Simulation summary

According to DFT (r2SCAN), AlGa₆ in #125 has a width of the energy range where the principal components of Re ε differ in sign of 0.00 eV and an absorptive part ε_2 of the interband dielectric function averaged from 800 to 2500 nm of 98.
According to DFT (r2SCAN), Al₂PdY₃ in #123 has a width of the energy range where the principal components of Re ε differ in sign of 0.00 eV and an absorptive part ε_2 of the interband dielectric function averaged from 800 to 2500 nm of 32.
At the DFT (r2SCAN) level, Al₁₅AuCu₄La₅ in #107 shows a width of the energy range where the principal components of Re ε differ in sign of 0.00 eV and an absorptive part ε_2 of the interband dielectric function averaged from 800 to 2500 nm of 38.
At the DFT (r2SCAN) level, SnIn₂Mg₃ in #123 shows a width of the energy range where the principal components of Re ε differ in sign of 0.18 eV and an absorptive part ε_2 of the interband dielectric function averaged from 800 to 2500 nm of 25.
According to DFT (r2SCAN), InPtY₂ in #123 has a width of the energy range where the principal components of Re ε differ in sign of 0.00 eV and an absorptive part ε_2 of the interband dielectric function averaged from 800 to 2500 nm of 26.
At the DFT (r2SCAN) level, In₂RuSc₆ in #189 shows a width of the energy range where the principal components of Re ε differ in sign of 0.00 eV and an absorptive part ε_2 of the interband dielectric function averaged from 800 to 2500 nm of 32.
At the DFT (r2SCAN) level, Ga₈InAg₆ in #148 shows a width of the energy range where the principal components of Re ε differ in sign of 0.00 eV and an absorptive part ε_2 of the interband dielectric function averaged from 800 to 2500 nm of 78.
At the DFT (r2SCAN) level, Nb₅Ti in #65 shows a width of the energy range where the principal components of Re ε differ in sign of 0.00 eV and an absorptive part ε_2 of the interband dielectric function averaged from 800 to 2500 nm of 38.